Calculated properties

Ca3Ac2Si4 (P2_1/c, no. 14) was studied in HSE, where its calculated VBM–CBM gap equals 0.39 eV.

Ni2Cr2Se5 (C2/m) was studied in r2SCAN+rVV10, where its mass per unit volume equals 6.34 g/cc, its energy above the convex hull of competing phases equals 9 meV/atom and its E_coh equals 4.04 eV atom⁻¹.

The (001) surface of Ca2ScWO6 (P21/c) (ending in 2 O over ScW, from the bulk band edges) was studied in r2SCAN+U, where its valence band maximum below the vacuum level equals 3.85 eV.

Within r²SCAN, the MgRuO4(110) surface (P2/c, no. 13) (top layer 2 O (out of 3 O), then O (out of 3 O) and O, from the bulk band edges) is found to have a valence band maximum below the vacuum level of 6.31 eV.

the V (110)/Al-terminated Ti3AlC2 (0001) interface was studied in r2SCAN+rVV10, where its work of separation W_sep equals 3.95 J m-2, its adhesion work (no more than twice the surface energy of the metal) equals 3.95 J m-2, its contact angle equals 69.4 ° and its interfacial distance equals 2.12 Å.

Within r²SCAN, rhombohedral Al4C3 (at 300 K) is found to have a κph ∥ a of 29 W m-1 K-1, a lattice thermal conductivity along the b axis of 29 W m-1 K-1 and a κ_lat (c axis) of 28 W m-1 K-1.

Cu3Au-type CrPt3 was studied in r2SCAN+DMFT at 600 K with a fixed double counting, where its magnetic-ion contribution to the states at the poorer edge of the DMFT gap (0 if there is no gap or a wide band sets it) equals 0.00 %.

Holes in orthorhombic NaClO4 (Cmcm) was studied in HSE06 + SOC (remark: The holes are so heavy that they may hop rather than move in bands, which the calculation assumes), where its S (900 K, doping 1e+18 cm⁻³) equals 899 μV/K, its S (900 K, doping 1e+19 cm⁻³) equals 700 μV/K, its S (900 K, doping 1e+20 cm⁻³) equals 502 μV/K and its S (900 K, doping 1e+21 cm⁻³) equals 304 μV/K.

BaYAuTe2Se (Cmcm, no. 63) was studied in r2SCAN+rVV10, where its volume equals 29.6 Å³/atom.

Within r²SCAN, V6FeGa (Amm2, no. 38) is found to have a mean Fe spin magnetic moment including the spin polarization it induces of 1.82 μB.

ScSnSbTe4 (R3m, no. 160) was studied in rVV10, where its electron effective mass equals 0.22 m0.

CaMgZn (I4mm, no. 107) was studied in HSE (remark: doubtful: it relaxed to a cell whose proportions differ from the given one's by over 8%), where its min. optical phonon freq. at Γ (imag. as negative) equals 138.0 cm-1.

YScCu2Ga2 (P-3m1, no. 164) was studied in r²SCAN, where its Y 4d PDOS per atom integrated over occupied states equals 2.0, its normalized first moment of the occupied Y 4d projected density of states about EF equals -2.22 eV, its Sc 3d PDOS per atom integrated over occupied states equals 1.9, its normalized first moment of the occupied Sc 3d projected density of states about EF equals -2.09 eV, its Cu 3d PDOS per atom integrated over occupied states equals 9.6 and its normalized first moment of the occupied Cu 3d projected density of states about EF equals -3.33 eV.

Ca2Al3Si (R-3m, no. 166) was studied in r²SCAN, where its calculated VBM–CBM gap equals 0.00 eV.

the Pd4Au7(010) surface (P-1, no. 2) (9.7 Å film) was studied in r²SCAN, where its vacuum work function equals 5.12 eV.

Within MS-PBEl, the MgCdHgS3(010) surface (Imm2, no. 44) (6.2 Å film) is found to have a valence band maximum below the vacuum level of 5.66 eV.

LuTaN2O (Ima2) was studied in HSE, where its calculated VBM–CBM gap equals 2.02 eV.

MgPb2As2 (Cmc2_1, no. 36) was studied in r2SCAN+rVV10 shifted to the HSE06 gap, where its calculated E_onset − Eg equals 0.40 eV, its energy at which direct absorption first reaches 10 per micrometre equals 1.11 eV, its direct absorption coefficient at 589 nm equals 56 per μm and its ideal solar conversion efficiency of a 0.5 micron thick PV cell without phonon-assisted absorption equals 5.6 %.

the Zn2SnGeN4(110) surface (Pmn2_1, no. 31) (top layer GeN, then ZnN, from the bulk band edges) was studied in r²SCAN, where its valence band maximum below the vacuum level equals 5.64 eV.

Within HSE, CsHgNbCl6 (P312, no. 149) is found to have a calculated lowest direct bandgap of 1.64 eV, a calculated band gap including spin-orbit coupling of 1.57 eV and a calculated smallest direct gap including spin–orbit coupling (SOC) of 1.62 eV.

C54 TiGe2 was studied in r²SCAN, where its G equals 92 GPa and its Young modulus equals 220 GPa.

a hexagonal WS2 (0001)/tetragonal CaHCl (001) stack was studied in r2SCAN+rVV10, where its work of separation W_sep equals 0.237 J m-2, its smallest cross-interface atomic separation equals 3.42 Å and its interface dipole (ID) equals 0.0403 eV.

Within r2SCAN+rVV10, Ba2ZnSbN (P21/m) is found to have an E_f of -0.93 eV atom⁻¹.

Sr11EuBi12Cu12S36 (Pm, no. 6) was studied in r²SCAN, where its G equals 27 GPa and its Young modulus equals 68 GPa.

Within r²SCAN, Sc3Pd2Si4 (C2/m, no. 12) is found to have a dNN(Pd–Si) of 2.38 Å and a dNN(Sc–Si) of 2.71 Å.

Within r²SCAN, Cu3VTe3S (R3m) is found to have a vibrational free energy at 50 K of 30 meV/atom, a vibrational free energy at 100 K of 26 meV/atom, a vibrational free energy at 200 K of 4 meV/atom, a vibrational free energy at 298 K of -27 meV/atom, a vibrational free energy at 600 K of -168 meV/atom and a vibrational free energy at 1000 K of -413 meV/atom.

a delafossite PtCoO2 (0001)/WC-type ZrTe (10-11) stack was studied in r2SCAN+rVV10, where its smallest cross-interface atomic separation equals 2.41 Å.

Within HSE, O vacancy in Nb2O5 (P1) (site 1a at 0.86 0.31 0.41) (remark: further charges may be stable) is found to have a charge-state transition level (2+/+) referenced to the VBM of 2.51 eV and a charge-state transition level (2+/+) under the CBM of 0.54 eV.

MgTi11O20 (Cm, no. 8) was studied in r2SCAN+U, where its C46 equals -7.1 GPa.

Within HISS, NaCoF3 (Pnma, no. 62) (remark: not the ground state) is found to have a calculated VBM–CBM gap of 6.19 eV.

Within r²SCAN, SrCaCdO2Cl2 (Cm, no. 8) is found to have a dNN(Cd–O) of 2.03 Å, a dNN(Ca–O) of 2.27 Å, a dNN(Sr–O) of 2.40 Å, a dNN(Cd–Cl) of 2.93 Å and a dNN(Ca–Cl) of 2.96 Å.

Cu2Cr3SnS8 (R-3m, no. 166) was studied in r²SCAN, where its logarithmic volume derivative of the magnetic moment equals 0.60 and its inverse volume compressibility equals 91.2 GPa.